Calculated properties

Calculations on cubic MnAl (manganese aluminum) [Pm-3m, no. 221] with r2SCAN+rVV10 yield a density of states within about 0.4 eV of the Fermi energy of 0.513 states/eV per atom, a spin polarisation in the vicinity of the Fermi level of -36.19 % and a maximum local spin moment of 3.310 Bohr magnetons. Measurements on MnAl (τ, P4/mmm) find an ordered moment of 1.94 μB (for Mn). Calculations on a neutral W vacancy (next to 2 Ge and 8 Si) in W2Mo2GeSi7 [Cm] (36-atom cell) with HSE06 hybrid DFT yield a density of states within about 0.4 eV of the Fermi energy of 0.088 states/eV per atom. Calculations on triclinic Zr4C2NO [P-1, no. 2] with BEEF-vdW yield a density of states within about 0.4 eV of the Fermi energy of 0.282 states/eV per atom. Calculations on trigonal Ta2Sn3Te10 [P-3m1, no. 164] with vdW-DF3-opt1 yield a density of states within about 0.4 eV of the Fermi energy of 0.584 states/eV per atom. Calculations on Sn substituting for Al in trigonal ZrNbAlC [P-3m1, no. 164] (1 in 8) with r2SCAN meta-GGA yield a density of states within about 0.4 eV of the Fermi energy of 0.360 states/eV per atom. With r2SCAN+D3(BJ), we obtain for rhombohedral Al2Mo4W [R3m, no. 160] a density of states within about 0.4 eV of the Fermi energy of 0.761 states/eV per atom and an Al2W5–Al2Mo5 mixing energy (R-3m endmembers as reference) of -18.42 meV per atom. Calculations on a neutral C interstitial in MgSc2Ge2 [P4/mbm] (30-atom cell) with HISS yield a density of states within about 0.4 eV of the Fermi energy of 0.245 states/eV per atom. With vdW-DF2, we obtain for stannite-type Cu2MnGeSe4 a density of states within about 0.4 eV of the Fermi energy of 0.443 states/eV per atom, a spin polarisation in the vicinity of the Fermi level of 20.50 % and a maximum local spin moment of 3.961 Bohr magnetons.